Calculated properties

DFT-r2SCAN predicts that BaB₂O₃(OH)₂ in P2/c has a formation energy of -2.38 eV/atom. DFT-PBE gives Mo₂PtAg in Pmm2 (under uniaxial strain of -2% in the [001] direction) a calculated band gap of 0.00 eV. r2SCAN+rVV10 gives Rb2AgPtI6 in P21/c (no spin) a density of 5.67 g/cm³, a cohesive energy of 2.76 eV/atom and a states at Fermi level of 0.242 per eV per atom. PBEsol+D3(BJ) predicts that ordered Mg₀.₇₅Zn₀.₂₅O in Pm-3m (-3% biaxial strain parallel to (001), zero out-of-plane strain) has a calculated smallest direct gap of 4.014 eV.